Computed values

Formula  Space group  Case  Method  Remark  Result
TlPa2S5  I4/mcm  -  r2SCAN+rVV10  -  spin splitting between the valence band edges 0.63 eV; E_CBM(opposite spin) − E_CBM 0.05 eV
Hf4InSnC2  P-6m2, #187  -  r²SCAN  -  (ρλ)_max (worst transport axis) 33.3 ×10⁻¹⁶ Ω m²
CeNbGe3  P63/mmc  -  r²SCAN  -  occupation n_5d per Ce atom 2.1; E_F-referenced center of mass of the occupied Ce 5d partial DOS -3.42 eV; occupation n_4f per Ce atom 1.2; E_F-referenced center of mass of the occupied Ce 4f partial DOS -0.51 eV; occupation n_4d per Nb atom 4.4; E_F-referenced center of mass of the occupied Nb 4d partial DOS -2.56 eV
FeCo3Ni2  Cmmm, #65  -  EAM (force field)  -  lowest q = 0 optical phonon frequency ν_opt (minus sign if imaginary) 181.3 1/cm
PtGeSe3  C2/m, #12  -  r2SCAN+rVV10  -  energy above the convex hull 80 meV/atom; cohesion energy 4.00 eV/atom; density 6.79 g/cm^3; formation energy per atom including spin-orbit coupling -0.326 eV/atom
Y6Au5Sn  Cmmm  -  rev-vdW-DF2  -  DOS near E_F (about ±0.4 eV) 0.725 states/eV per atom
MgAgAl  Cmcm, #63  (112) slab  r²SCAN  -  work function Φ 3.9 eV
Lu2Ti2O7 (110) on top of FeSe2 (010)  -  -  r2SCAN+rVV10  -  W_sep 0.76 J m⁻²; d_min (film–substrate) 2.10 Å; interface dipole barrier -0.88 eV
Na2NpN3  C2/m, #12  -  r2SCAN shifted to the HSE06 gap  -  calculated offset of the absorption onset above the band gap 0.10 eV; direct optical absorption onset E_onset at 10 μm⁻¹ 2.34 eV; linear absorption coefficient (direct transitions, 589 nm) 0.00 per μm; ideal solar cell efficiency η (thickness L = 0.5 μm, direct absorption) 18.3 %
ScMnPd6  P4/mmm, #123  -  r²SCAN  -  Sc 3d projected DOS at the Fermi level (states/eV per Sc atom) 0.56; Mn 3d projected DOS at the Fermi level (states/eV per Mn atom) 0.28; Pd 4d projected DOS at the Fermi level (states/eV per Pd atom) 0.73
Cd4ZnSe5  R3m  -  r2SCAN+rVV10  -  m_e* (∥ ab) 0.11 m_0; electron effective mass along c 0.11 m_0
Pd5ZnAl6  P2/m, #10  -  r²SCAN  -  Re(ε) at 633 nm -1.4; ε″(633 nm) 11
SrPdAsO6  P312  -  r²SCAN  -  unscreened Drude plasma energy 0.61 eV; lowest of the three principal unscreened plasma energies 0.48 eV; lowest-energy plasmon 1.10 eV; energy width of the transparent range above the plasmon 0.00 eV; solar absorptance α_s (opaque) 81 %; visible transmittance T_vis at a film thickness of 10 nm 88 %
AgAu2InSn2  P-4m2, #115  -  HSE06  -  calculated E_gap 0.0 eV
glassy La18.8Si10.6Ta6O64.5  -  -  r2SCAN+rVV10  a learned potential made the glass  ion-clamped dielectric constant 3.63; ε_s 17.5
scheelite-type LiBiF4  -  -  r²SCAN  -  RMS displacement per Cartesian direction of Li atoms at 0 K 8.2 pm; RMS displacement per Cartesian direction of Li atoms at 300 K 11.8 pm; RMS displacement per Cartesian direction of F atoms at 0 K 6.8 pm; RMS displacement per Cartesian direction of F atoms at 300 K 12.6 pm; RMS displacement per Cartesian direction of Bi atoms at 0 K 3.2 pm; RMS displacement per Cartesian direction of Bi atoms at 300 K 8.9 pm